With SevenNet-l3i5 (machine-learned potential), we obtain for NbTaCo6 (space group P4/mmm) a unit cell volume of 96.91 Å³ and a number of formula units Z of 1.

With DFT (LDA), we obtain for CdHg6Te7 (space group R3m) a volume of the conventional unit cell (hexagonal axes, 42 atoms) of 1408 Å³.

Calculations on Hg3Re2O8S2 (space group Cmce) with hybrid DFT (HSE06) yield a cell volume V (60 atoms) of 1418 Å³ and a volume per atom of 23.64 Å³.

Calculations on Ga2PSb (space group P-4m2) with LAK yield a unit cell volume of 102.1 Å³ and a number of atoms in the cell of 4.

With r2SCAN+D3(BJ), we obtain for La2CuSi (space group Fm-3m) a unit cell volume of 392.0 Å³, a number of formula units Z of 4 and a volume per atom of 24.50 Å³.

With DFT (r2SCAN), we obtain for MgZnMo3N5 (space group P3m1) a unit cell volume (Z = 1) of 98.00 Å³.

With hybrid DFT (HSE06), we obtain for Sr2HgMoO6 (space group I4/m) a cell volume (20 atoms) of 278.4 Å³.

With DFT (r2SCAN), we obtain for ScAuSnS4 (space group Imma) a volume of the conventional unit cell (Z = 4) of 614.6 Å³ and a volume per atom of 21.95 Å³.